{"formula": "NiCoZr4", "sg": "I422", "xc": "PBEsol", "unit cell volume [Å³]": 211.3, "number of atoms in the cell": 12, "volume per atom [Å³]": 17.61}
{"formula": "Al4Te4BrClI2", "sg": "P1", "xc": "MACE-MPA-0+D3(BJ) (machine-learned potential)", "unit cell volume [Å³]": 406.8, "number of formula units Z": 1}